We ran vdW-DF2 on Mg2Y3Ag (P4/mmm) (on the lattice of Mg2Sc3Ag) and found that its near-Fermi-level density of states (DOS, window half-width ≈ 0.2 eV) is 0.885 states/eV per atom. When BaCu3In (I4mm) is calculated with PBEsol, the near-Fermi-level density of states (DOS, window half-width ≈ 0.2 eV) is 0.414 states/eV per atom. When MnFe3PtNi (Pmm2) (at 5 GPa) is calculated with SOGGA (remark: doubtful), the near-Fermi-level density of states (DOS, window half-width ≈ 0.2 eV) is 0.945 states/eV per atom, the spin polarization ratio near the Fermi energy is -13.33 % and the maximum site-projected spin moment is 2.560 μB. We ran PBEsol on B2 MnRh and found that its near-Fermi-level density of states (DOS, window half-width ≈ 0.2 eV) is 0.757 states/eV per atom, its average electron speed at the Fermi level is 4.191 10⁵ m/s, its spin polarization ratio near the Fermi energy is 76.01 % and its maximum site-projected spin moment is 3.311 μB. Measurements on MnRh (tetragonal CuAu (L1_0) type, P4/mmm) find an ordered moment of 2.3 μB (for Mn, 77 K, neutron diffraction). We ran r2SCAN on AuIn (#141) and found that its near-Fermi-level density of states (DOS, window half-width ≈ 0.2 eV) is 0.380 states/eV per atom. When SrCaCuGa (R3m) is calculated with optB86b-vdW, the near-Fermi-level density of states (DOS, window half-width ≈ 0.2 eV) is 0.820 states/eV per atom and the average electron speed at the Fermi level is 3.453 10⁵ m/s. When NiFe (#131) (P42/mmc starting geometry) is calculated with HISS, the near-Fermi-level density of states (DOS, window half-width ≈ 0.2 eV) is 0.277 states/eV per atom, the spin polarization ratio near the Fermi energy is -39.40 % and the maximum site-projected spin moment is 3.374 μB. Measurements on Fe0.5Ni0.5 (alloy, Fm-3m) find an ordered moment of 2.54 μB (single crystal, for Fe, 300 K, disordered, neutron scattering). We ran SCAN on molybdenum diarsenide (MoAs2) (#36) (under 12 GPa pressure) and found that its near-Fermi-level density of states (DOS, window half-width ≈ 0.2 eV) is 0.146 states/eV per atom. When ZrNiCu4 (#216) is calculated with OFR2, the near-Fermi-level density of states (DOS, window half-width ≈ 0.2 eV) is 0.430 states/eV per atom. We ran SG4 on Nb2Ru2CN2 (#44) and found that its near-Fermi-level density of states (DOS, window half-width ≈ 0.2 eV) is 0.502 states/eV per atom. We ran LDA on the (1 0 0) LaAg3Al surface (#107) (4.3 Å thick film) (remark: doubtful) and found that its near-Fermi-level density of states (DOS, window half-width ≈ 0.2 eV) is 0.831 states/eV per atom. When Mg2Ti4CN (P-3m1) (-1% uniaxial strain along [0001]) is calculated with r2SCAN, the near-Fermi-level density of states (DOS, window half-width ≈ 0.2 eV) is 0.599 states/eV per atom, the strain energy per atom is 1.050 meV/atom and the uniaxial stress (tension positive) is -2.099 GPa. We ran PBEsol on a (100) film of YbCu2Si2 (about 8 Å thick, with Ag for the outermost Cu) (remark: doubtful) and found that its near-Fermi-level density of states (DOS, window half-width ≈ 0.2 eV) is 1.203 states/eV per atom. When NbSnSe4 (#12) is calculated with LDA, the near-Fermi-level density of states (DOS, window half-width ≈ 0.2 eV) is 0.439 states/eV per atom. When a (001) film of InSe (about 9 Å thick, with Ga for the outermost In) is calculated with HSE06, the near-Fermi-level density of states (DOS, window half-width ≈ 0.2 eV) is 0.329 states/eV per atom. When Ir6NiRu (#65) ((001) plane strained biaxially by +1.2%) is calculated with r2SCAN (remark: doubtful: the average over energy may be far from the value at the Fermi level itself, and can even change the other way), the near-Fermi-level density of states (DOS, window half-width ≈ 0.2 eV) is 1.098 states/eV per atom. When V2Cu (#69) ((001) plane strained biaxially by +1.6%) is calculated with TPSS, the near-Fermi-level density of states (DOS, window half-width ≈ 0.2 eV) is 0.871 states/eV per atom and the average electron speed at the Fermi level is 3.300 10⁵ m/s. When Ti3CrCN (#38) is calculated with HSE06, the near-Fermi-level density of states (DOS, window half-width ≈ 0.2 eV) is 0.278 states/eV per atom, the spin polarization ratio near the Fermi energy is -27.32 % and the maximum site-projected spin moment is 1.858 μB. When Al5N4P (I-4m2) is calculated with vdW-DF2, the near-Fermi-level density of states (DOS, window half-width ≈ 0.2 eV) is 0.031 states/eV per atom. When Ni5SnS2 (#139) is calculated with N12, the near-Fermi-level density of states (DOS, window half-width ≈ 0.2 eV) is 0.679 states/eV per atom. When ZrPtPdZn (F-43m) is calculated with r2SCAN, the near-Fermi-level density of states (DOS, window half-width ≈ 0.2 eV) is 0.552 states/eV per atom, the average electron speed at the Fermi level is 5.384 10⁵ m/s, the orientationally averaged unscreened plasma frequency is 5.071 eV and the direction-averaged resistivity scaling figure of merit (ρ_0λ) is 10.74 10⁻¹⁶ Ω m². We ran vdW-DF-cx on MgIn2SiSe6 (R-3) and found that its near-Fermi-level density of states (DOS, window half-width ≈ 0.2 eV) is 0.083 states/eV per atom. When GdIrSi3 (#107) is calculated with r2SCAN, the near-Fermi-level density of states (DOS, window half-width ≈ 0.2 eV) is 0.271 states/eV per atom, the spin polarization ratio near the Fermi energy is -1.67 % and the maximum site-projected spin moment is 6.776 μB. We ran SCAN on HfRh2Cu (P4/mmm) and found that its near-Fermi-level density of states (DOS, window half-width ≈ 0.2 eV) is 0.871 states/eV per atom and its average electron speed at the Fermi level is 2.877 10⁵ m/s.